TaMoSe₂Te₂ [P3m1], +1.6% (0001) biaxial strain, out-of-plane dimension fixed; r2SCAN+rVV10; DOS within ~0.2 eV of EF 0.481 states/eV per atom; strain-induced change in total energy 6.874 meV per atom; mean in-plane normal stress in the tension-positive convention 2.781 GPa
Hf4RhIn [P4/mmm], +2.4% biaxial strain in the (001) plane, other dimensions held; DFT (LDA); DOS within ~0.2 eV of EF 0.717 states/eV per atom
Ce₂Ni₄InSi₃ [P4̄m2]; DFT-PBEsol; DOS within ~0.2 eV of EF 1.046 states/eV per atom
Ca₃Zn₂Ge₄ (1 1 0) surface [C2/m], 11.7 Å thick film; DFT-HSE06; DOS within ~0.2 eV of EF 0.223 states/eV per atom
IrZrTe₄ [P2/m]; OFR2; DOS within ~0.2 eV of EF 0.445 states/eV per atom
MoCS (0 1 0) surface [Cmc2₁], 10.1 Å thick film; DFT-r2SCAN; DOS within ~0.2 eV of EF 0.290 states/eV per atom
MoRuNi₂ [Pmm2]; revTPSS; DOS within ~0.2 eV of EF 0.978 states/eV per atom; mean Fermi velocity ⟨vF⟩ 2.635 10⁵ m/s
FeGa [Pm3̄m]; DFT-r2SCAN; DOS within ~0.2 eV of EF 0.981 states/eV per atom; mean Fermi velocity ⟨vF⟩ 3.672 10⁵ m/s; DOS spin polarization near EF -72.79 %; largest local spin magnetic moment μ_spin 2.459 μ_B